First-principles data

crystal  symmetry  method  result
Tl₄UO₅  I4/m  DFT (r2SCAN)  magnetic moment 0.00 μB per formula unit
Cs₆Na₂Sn  Fm3̄m  DFT-PBE  total magnetic moment 0.00 μB/formula unit
MgVPCl  P4/mmm  DFT-PBEsol  magnetic moment 0.00 μB per formula unit
CuAu-type NiPt  -  DFT (LDA)  net moment 0.57 μB/formula unit